Calculated properties

In2Ga2Sb3F3 (R3) by PET-MAD-S 1.6 (machine-learned potential) => conventional cell volume (hexagonal axes, Z = 3) 682.3 Å³
B2 Ga2 O7 Sr1 (R32) by SevenNet-l3i5 (machine-learned potential) => unit cell volume (hexagonal axes, 36 atoms) 542.3 Å³, volume per atom 15.07 Å³
CdI2-type GeI2 (P-3m1) by PBEsol => cell volume 105.3 Å³, number of atoms in the cell 3
Pt2Rh (P-3m1) by r2SCAN+SOC => unit cell volume (3 atoms) 44.37 Å³
Br4 Cl2 Rb2 Ti1 (C2/m) by r²SCAN => unit cell volume 557.0 Å³, number of atoms in the cell 18, volume per atom 30.95 Å³
BaPbHfZrO6 (Pmmm) by PBEsol => unit cell volume (Z = 1) 143.1 Å³, volume per atom 14.31 Å³
K1 Li1 Te1 (P4/nmm) by HSEsol => unit cell volume (Z = 2) 174.3 Å³, volume per atom 29.05 Å³
Pd1 S2 (Pbca) by PBEsol => cell volume V 224.1 Å³, number of atoms in the cell 12
Cl6 Fr2 Os1 (Fm-3m) by r2SCAN+rVV10 => conventional cell volume 1089 Å³, number of formula units Z 4
Bi1 O3 Ti1 (R-3c) by PBE => volume of the conventional unit cell (hexagonal axes, Z = 6) 375.0 Å³, volume per atom 12.50 Å³
Ba4 Li1 Sb1 Te3 (P3m1) by optB86b-vdW => unit-cell volume 349.3 Å³, number of atoms in the cell 9
Al1 Mn2 Ni2 (I4/mmm) by r2SCAN+rVV10 => volume of the conventional unit cell (Z = 2) 122.4 Å³, volume per atom 12.24 Å³
C3 Ge1 Si3 Sn1 (C2) by SCAN => conventional cell volume (32 atoms) 442.8 Å³
Be1 F2 (I41/a) by r2SCAN0 => unit-cell volume (48 atoms) 801.6 Å³
Co2 Li1 Si1 (Fm-3m) by HSE06 => volume of the unit cell 155.9 Å³, number of formula units Z 4
Cu2 Rb1 S4 Ta1 (Ama2) by r²SCAN => unit cell volume (Z = 4) 781.4 Å³